{"formula": "Cu4Ga3", "sg": "R3m", "xc": "DFT (r2SCAN)", "calculated E_gap [eV]": 0.00}